{"formula": "CePt₂B", "sg": "P6₂22, #180", "xc": "r2SCAN meta-GGA", "cell volume V (Z = 3) [Å³]": 207.5}
{"formula": "AlB2-type ZrB₂", "xc": "HSE06 hybrid DFT", "cell volume V [Å³]": 30.46, "number of formula units Z": 1}